Simulation summary

Cu2 Ge1 S2 Se2 Zn1 [Pmn2_1] by r2SCAN -> calculated Kane energy at the minimum direct band gap 1.15 eV
P1 Sc1 Se4 [P2_1] by r2SCAN -> calculated Kane energy at the minimum direct band gap 0.06 eV